According to r2SCAN, Mg4Cd2Se3S3 in P1 has a unit-cell volume of 301.8 Å³, a number of atoms in the cell of 12 and a volume per atom of 25.15 Å³.
At the r²SCAN+D4 level, α-VAg3O4 shows a unit-cell volume (Z = 4) of 454.1 Å³.
According to rVV10, cubic TlI has a unit-cell volume of 76.26 Å³ and a number of formula units Z of 1.
According to LDA, BiSnSbSe4 in R3m has a unit-cell volume (hexagonal axes, 21 atoms) of 549.6 Å³.
At the r2SCAN level, AuNiPd2 in R-3m shows a unit-cell volume (hexagonal axes, 12 atoms) of 177.6 Å³ and a volume per atom of 14.80 Å³.
At the vdW-DF-C09 level, PbLiN in P4_2/mmc shows a unit-cell volume (6 atoms) of 103.2 Å³.
According to MACE-MPA-0 (machine-learned potential), Al4Ga2Sb3As3 in P3m1 has a unit-cell volume (12 atoms) of 316.9 Å³.
According to r2SCAN, In2BiO3F3 in P2/c has a unit-cell volume (36 atoms) of 499.7 Å³.